Simulation summary

Calculations on C6H6ClNO2 in P21/c with r²SCAN+rVV10 yield a unit cell volume (Z = 4) of 653.4 Å³ and a volume per atom of 10.21 Å³. Calculations on AuCu3-type Bi3La with TPSS yield a unit cell volume of 124.4 Å³ and a number of formula units Z of 1. With r²SCAN, we obtain for Ag3AsS4 in Pmn2_1, #31 a unit cell volume of 360.2 Å³, a number of atoms in the cell of 16 and a volume per atom of 22.51 Å³. Calculations on TiTa5 in C2/m with r²SCAN yield a unit cell volume of 214.6 Å³ and a number of formula units Z of 2. With GGA-PBE, we obtain for Heusler YPd2Pb in Fm-3m a unit cell volume (16 atoms) of 328.8 Å³. Calculations on Cr4CdCaTe8 in F-43m, #216 with r²SCAN yield a unit cell volume (56 atoms) of 1663 Å³. Calculations on Ba3Cu3Sc3InO12 in I222 with r²SCAN+U yield a unit cell volume of 1207 Å³, a number of atoms in the cell of 88 and a volume per atom of 13.72 Å³. Calculations on elpasolite AlKCs2F6 with HSE yield a unit cell volume of 715.5 Å³, a number of atoms in the cell of 40 and a volume per atom of 17.89 Å³. With GGA-PBEsol, we obtain for half-Heusler MgPdSb in F-43m a unit cell volume (12 atoms) of 246.2 Å³ and a volume per atom of 20.52 Å³. Calculations on CoMoW in P3m1, #156 with EAM (force field) yield a unit cell volume of 46.07 Å³ and a number of atoms in the cell of 3. With r²SCAN+rVV10, we obtain for BiHf2 in C2/m, #12 a unit cell volume (Z = 8) of 561.8 Å³. Calculations on Cu2MgSe2 in P-3m1, #164 with GAM yield a unit cell volume of 97.14 Å³ and a number of atoms in the cell of 5. With HSE, we obtain for AuFe4Ta in F-43m, #216 (remark: doubtful) a unit cell volume of 335.4 Å³ and a number of atoms in the cell of 24. Calculations on Bi2Si3O9 in P63/m with r²SCAN+rVV10 yield a unit cell volume of 377.7 Å³ and a number of atoms in the cell of 28. With r²SCAN+rVV10, we obtain for Ba3Ag4S5 in P63/mmc a unit cell volume (24 atoms) of 601.9 Å³. Calculations on Cd2Ca3Sb4 in C2/m, #12 with r²SCAN yield a unit cell volume (Z = 2) of 520.2 Å³.